DFT results

r²SCAN+rVV10 predicts that K2CuAs (space group Cmcm) has a net magnetic moment of 0.00 μB/atom. r²SCAN gives CeMg2Si2-type BaPd2As2 a net magnetic moment of 0.00 μB/atom. r²SCAN predicts that Mn3CoGa (space group P2_13) (remark: the magnetic order is undecided) has a net magnetic moment of 0.00 μB/atom. GGA-PBE predicts that Sc2MgZn2 (space group P4/mbm) has a net magnetic moment of 0.00 μB/atom. GGA-PBEsol predicts that the (110) surface of CrZrN2 (space group P4/mmm) (6.6 Å film) has a net magnetic moment of 0.76 μB/atom. LAK predicts that BaCaSi (space group Pnma) has a net magnetic moment of 0.00 μB/atom. r²SCAN predicts that RhPb2 (space group Cmce) has a net magnetic moment of 0.00 μB/atom. r²SCAN+rVV10 predicts that Na2PtSe2 (space group C2/m) has a net magnetic moment of 0.00 μB/atom.